Computed values

GGA-PBEsol predicts that a neutral Zr vacancy (site 2 of 2) in HfZr3O8 (I-42m) (24-atom cell, from the pure elements) has a formation energy of 17.0 eV.